Calculations on HfMoN (P4/nmm) with r2SCAN, quasi-harmonic to first order, at constant pressure, with the electrons' part, if any yield a heat capacity at constant pressure at 300 K by r2SCAN of 63.6 J/(mol K).
Calculations on orthorhombic TiAsTe (Immm) with r2SCAN+rVV10, quasi-harmonic to first order, at constant pressure, with the electrons' part, if any yield a heat capacity at constant pressure at 300 K by r2SCAN of 72.0 J/(mol K).
With r2SCAN, quasi-harmonic to first order, at constant pressure, with the electrons' part, if any, we obtain for orthorhombic CeNi (Cmcm) a heat capacity at constant pressure at 300 K by r2SCAN of 51.8 J/(mol K).
Calculations on orthorhombic Li6BeO4 (Pmmn) with r2SCAN, quasi-harmonic to first order, at constant pressure, with the electrons' part, if any yield a heat capacity at constant pressure at 300 K by r2SCAN of 187 J/(mol K).
Calculations on MoCrAl3Si (C2) with r2SCAN, quasi-harmonic to first order, at constant pressure, with the electrons' part, if any yield a heat capacity at constant pressure at 300 K by r2SCAN of 135.0 J/(mol K).
Calculations on monoclinic Sc2Ti2O7 (C2/m) with r2SCAN, quasi-harmonic to first order, at constant pressure, with the electrons' part, if any yield a heat capacity at constant pressure at 300 K by r2SCAN of 205 J/(mol K).
Calculations on orthorhombic LiTi2N3 (Cmcm) with r2SCAN, quasi-harmonic to first order, at constant pressure, with the electrons' part, if any yield a heat capacity at constant pressure at 300 K by r2SCAN of 106.8 J/(mol K).
With r2SCAN, quasi-harmonic to first order, at constant pressure, with the electrons' part, if any, we obtain for forsterite (Mg2SiO4) (Pnma) a heat capacity at constant pressure at 300 K by r2SCAN of 119.0 J/(mol K). Experiment gives it a heat capacity of 118.72 J/(mol K) (forsterite, 298.15 K).
Calculations on L11 NiCu with r2SCAN, quasi-harmonic to first order, at constant pressure, with the electrons' part, if any yield a heat capacity at constant pressure at 300 K by r2SCAN of 48.4 J/(mol K). When Cu0.5Ni0.5 (alloy, Fm-3m) is measured, the heat capacity is 24 J/(mol K) (nominal 50/50 alloy).
With r2SCAN, quasi-harmonic to first order, at constant pressure, with the electrons' part, if any, we obtain for Hf3ZrO8 (I-42m) a heat capacity at constant pressure at 300 K by r2SCAN of 234 J/(mol K).
With r2SCAN, quasi-harmonic to first order, at constant pressure, with the electrons' part, if any, we obtain for cubic HfTi3N4 (Pm-3m) a heat capacity at constant pressure at 300 K by r2SCAN of 159.2 J/(mol K).
Calculations on SrCa3O4 (R-3m) with r2SCAN, quasi-harmonic to first order, at constant pressure, with the electrons' part, if any yield a heat capacity at constant pressure at 300 K by r2SCAN of 175.2 J/(mol K).
Calculations on cubic Sc6Al2O (Fm-3m) with r2SCAN, quasi-harmonic to first order, at constant pressure, with the electrons' part, if any yield a heat capacity at constant pressure at 300 K by r2SCAN of 213.3 J/(mol K).
Calculations on orthorhombic MnPd4 (Cmmm) with r2SCAN, quasi-harmonic to first order, at constant pressure, with the electrons' part, if any yield a heat capacity at constant pressure at 300 K by r2SCAN of 125.5 J/(mol K).
Calculations on ferroelectric LiNbO3 with r2SCAN, quasi-harmonic to first order, at constant pressure, with the electrons' part, if any yield a heat capacity at constant pressure at 300 K by r2SCAN of 96.5 J/(mol K). In the lab, it shows a heat capacity of 93 J/(mol K) (single crystal, 298 K, congruent composition, Li/Nb = 0.944).
With r2SCAN, quasi-harmonic to first order, at constant pressure, with the electrons' part, if any, we obtain for double perovskite Ca2MgTeO6 a heat capacity at constant pressure at 300 K by r2SCAN of 193 J/(mol K).
With r2SCAN, quasi-harmonic to first order, at constant pressure, with the electrons' part, if any, we obtain for rhombohedral Li4ZnGa2 (R3m) a heat capacity at constant pressure at 300 K by r2SCAN of 161.7 J/(mol K).
Calculations on tetragonal Hf2ZrGe2 (P4/mbm) with r2SCAN, quasi-harmonic to first order, at constant pressure, with the electrons' part, if any yield a heat capacity at constant pressure at 300 K by r2SCAN of 122.0 J/(mol K).
Calculations on monoclinic Pr2TaNbO8 (C2) with r2SCAN, quasi-harmonic to first order, at constant pressure, with the electrons' part, if any yield a heat capacity at constant pressure at 300 K by r2SCAN of 236 J/(mol K).
With r2SCAN+rVV10, quasi-harmonic to first order, at constant pressure, with the electrons' part, if any, we obtain for BiInTe2 (R-3m) a heat capacity at constant pressure at 300 K by r2SCAN of 102.0 J/(mol K).
With r2SCAN, quasi-harmonic to first order, at constant pressure, with the electrons' part, if any, we obtain for Al10Si2O19 (Pm) a heat capacity at constant pressure at 300 K by r2SCAN of 487 J/(mol K).
With r2SCAN, quasi-harmonic to first order, at constant pressure, with the electrons' part, if any, we obtain for rhombohedral YZrAs2 (R-3m) a heat capacity at constant pressure at 300 K by r2SCAN of 97.2 J/(mol K).
Calculations on tetragonal Mg4CdS5 (I4/m) with r2SCAN, quasi-harmonic to first order, at constant pressure, with the electrons' part, if any yield a heat capacity at constant pressure at 300 K by r2SCAN of 234 J/(mol K).
Calculations on LaRhSn (P-62m) with r2SCAN, quasi-harmonic to first order, at constant pressure, with the electrons' part, if any yield a heat capacity at constant pressure at 300 K by r2SCAN of 76.2 J/(mol K).
Calculations on Sc4Ir7Ge6 (Im-3m) with r2SCAN, quasi-harmonic to first order, at constant pressure, with the electrons' part, if any yield a heat capacity at constant pressure at 300 K by r2SCAN of 410 J/(mol K).
Calculations on orthorhombic Co3Al2B2 (Cmmm) with r2SCAN, quasi-harmonic to first order, at constant pressure, with the electrons' part, if any yield a heat capacity at constant pressure at 300 K by r2SCAN of 141.4 J/(mol K).
Calculations on rhombohedral VCo2Ni (R-3m) with r2SCAN, quasi-harmonic to first order, at constant pressure, with the electrons' part, if any yield a heat capacity at constant pressure at 300 K by r2SCAN of 94.0 J/(mol K).
Calculations on orthorhombic FeCoB2 (Pmmn) with r2SCAN, quasi-harmonic to first order, at constant pressure, with the electrons' part, if any yield a heat capacity at constant pressure at 300 K by r2SCAN of 74.0 J/(mol K).
Calculations on cubic TiFeSb (F-43m) with r2SCAN, quasi-harmonic to first order, at constant pressure, with the electrons' part, if any yield a heat capacity at constant pressure at 300 K by r2SCAN of 71.7 J/(mol K).
With r2SCAN, quasi-harmonic to first order, at constant pressure, with the electrons' part, if any, we obtain for cubic CaAuBi (F-43m) a heat capacity at constant pressure at 300 K by r2SCAN of 75.3 J/(mol K).
With r2SCAN, quasi-harmonic to first order, at constant pressure, with the electrons' part, if any, we obtain for monoclinic VP2 (C2/m) a heat capacity at constant pressure at 300 K by r2SCAN of 63.3 J/(mol K).
With r2SCAN, quasi-harmonic to first order, at constant pressure, with the electrons' part, if any, we obtain for tetragonal TaAu2 (I4/mmm) a heat capacity at constant pressure at 300 K by r2SCAN of 76.2 J/(mol K).